* (100)-oriented CaCoMnGe2 surface [I-4m2], 3.9 Å thick film: LDA density of states within about 0.2 eV of the Fermi level 0.809 states/eV per atom, spin polarisation near the Fermi level -19.91 %, largest spin moment on one atom 3.053 μB
* CsScCuF6 [P312]: PBEsol density of states within about 0.2 eV of the Fermi level 0.611 states/eV per atom, spin polarisation near the Fermi level -100 %, largest spin moment on one atom 0.744 μB
* Ti3Ni2Zn3 [P-62m]: r2SCAN+rVV10 density of states within about 0.2 eV of the Fermi level 0.730 states/eV per atom
* Mg2RhAl3 [R-3m], at a pressure of 20 GPa: PBEsol density of states within about 0.2 eV of the Fermi level 0.295 states/eV per atom
* ordered V3Sn0.5Ge0.5 [Pm-3]: r²SCAN (remark: doubtful: the cells may be in different spin or electronic states, so their differences needn't come from the stated change) density of states within about 0.2 eV of the Fermi level 1.468 states/eV per atom, shear modulus (Hill average) 11.55 GPa, Young's modulus (Hill average) 33.93 GPa, elastic constant C11 198.2 GPa, elastic constant C12 176.2 GPa, elastic constant C44 11.92 GPa
* Mn2ZnO6 [P-31m]: HSE06 density of states within about 0.2 eV of the Fermi level 0.119 states/eV per atom, spin polarisation near the Fermi level 100 %, largest spin moment on one atom 2.618 μB
* YHfInAl [P4mm]: r²SCAN density of states within about 0.2 eV of the Fermi level 0.815 states/eV per atom
* ZrO [Fm-3m], on the lattice of ZrC: r²SCAN density of states within about 0.2 eV of the Fermi level 0.532 states/eV per atom, mean Fermi velocity 6.932 10⁵ m/s
* Nb2MnIn [P4/mmm]: LDA density of states within about 0.2 eV of the Fermi level 0.768 states/eV per atom, mean Fermi velocity 3.331 10⁵ m/s
* C2Si3 [C2/m]: r²SCAN density of states within about 0.2 eV of the Fermi level 0.114 states/eV per atom
* NbCu2Al [P6_3/mmc]: LDA (VWN) density of states within about 0.2 eV of the Fermi level 0.327 states/eV per atom
* Ag7Sn2 [P-3m1], using the Ag7Al2 cell parameters: r²SCAN density of states within about 0.2 eV of the Fermi level 0.212 states/eV per atom
* ZrGaAl2 [I4/mmm], at a pressure of 5 GPa: HSE06 density of states within about 0.2 eV of the Fermi level 0.251 states/eV per atom, mean Fermi velocity 8.120 10⁵ m/s
* Sc2HfSe4 [Cmmm]: PBEsol density of states within about 0.2 eV of the Fermi level 0.458 states/eV per atom, shear modulus (Hill average) 45.73 GPa, Young's modulus (Hill average) 112.3 GPa, Poisson's ratio (Hill average) 0.228, longitudinal speed of sound in a polycrystal 4.494 km/s, transverse speed of sound in a polycrystal 2.666 km/s
* WTiN [P2/m], using the WMoN cell parameters: HISS density of states within about 0.2 eV of the Fermi level 0.398 states/eV per atom
* InAl3N2Sb2 [Cmm2]: HSEsol density of states within about 0.2 eV of the Fermi level 0.184 states/eV per atom